First-principles data

crystal, space group, system, method, result, measured
Ca3Ga2N4, C2/c, -, r2SCAN, ρ_calc 4.27 g cm⁻³; E_compound − E_competing phases -36 meV atom⁻¹; atomisation energy per atom 4.39 eV atom⁻¹, "density = 4.211 g/cm³ (α, monoclinic, X-ray density)"
Zn5PbP2Br6, Pm, -, r²SCAN+rVV10, cell volume per atom 27.0 Å3/atom, -
Sc2BGe2, I4/mmm, -, PET-OMAD-S (machine-learned potential), elastic constant C11 115.3 GPa; elastic constant C12 63.49 GPa; elastic constant C13 -17.08 GPa; elastic constant C33 180.2 GPa; elastic constant C44 -137.2 GPa, -
Ti2GeO6, C2, -, an optimally tuned hybrid with spin-orbit coupling, calculated E_gap 7.40 eV, -
ordered Ge0.75Si0.25, P-4m2, (001)-plane biaxial strain: +3%, GFN1-xTB (tight binding), cell volume per atom 24.4 Å3/atom, -
alpha-quartz SiO2, P3221, -, PBE+D3(BJ), calculated E_gap 5.89 eV, "band gap = 9.0 eV (quartz, approximate)"
NbTi3N4 (niobium titanium nitride), P4/mmm, -, GFN1-xTB (tight binding), elastic constant C44 104.9 GPa; polycrystalline Poisson's ratio ν (Hill average) 0.297; longitudinal acoustic velocity (polycrystalline average) 7.551 km s⁻¹; polycrystalline shear wave velocity 4.058 km s⁻¹; Debye temperature from elastic constants 659.7 K, -
PbSnI4 (lead tin iodide), C2/m, -, r2SCAN, mh* along the heaviest direction 1.36 m_0; splitting between the top two valence bands at the VBM 0.68 eV; minimum energy separation to the next conduction band for states near the CBM 0.48 eV; smallest separation ΔE_min to the next band for near-edge hole states 0.42 eV; energy separation between the CBM and the opposite-spin conduction band edge 0.00 eV; magnitude of the exchange splitting of the valence band edge 0.00 eV, -
defect chalcopyrite HgGa2Te4, I-4, -, r²SCAN+rVV10, E_form -0.35 eV atom⁻¹, -
Al2In4B2Sb3As5, Amm2, shear strain of +3.38% between the [100] and [010] directions, r2SCAN, strain energy 2.129 meV atom⁻¹; shear stress 0.802 GPa, -
brucite MDH, -, -, the Bethe-Salpeter equation (on r²SCAN's bands), BSE binding energy of the lowest singlet exciton 0.914 eV; energy offset ΔE of the lowest optically bright exciton from the lowest singlet state 0.000 meV; total oscillator strength f_tot of the first bright exciton 5.27 per nm³; first bright exciton's oscillator strength in its most strongly absorbed polarisation 7.9 per nm³; singlet–triplet energy gap ΔEST 202.4 meV, -
Pb3Ge2Si, P3m1, "neutral Ge(Pb) (next to 1 Ge and 3 Si), 24 atoms per supercell", r2SCAN, D(E) averaged from about 0.4 eV below to about 0.4 eV above EF 0.152 states/eV per atom, -